| Compound | Space group | System | Functional | Lattice thermal conductivity [W/m·K] | κ<sub>lat</sub> without phonon-isotope scattering [W/m·K] | Polycrystalline lattice thermal conductivity (100 nm grain size) [W/m·K] | Lattice contribution to the thermal diffusivity [mm²/s] | C<sub>V</sub> per unit volume [MJ/(m³ K)] | Heat-capacity-weighted phonon–phonon linewidth in per cent of frequency |
|---|---|---|---|---|---|---|---|---|---|
| MgNi<sub>2</sub>O<sub>3</sub> | P-3m1 | evaluated at temperature T = 600 K | r2SCAN+U | 10 | 10 | 7.4 | 2.4 | 4.22 | 2.9 |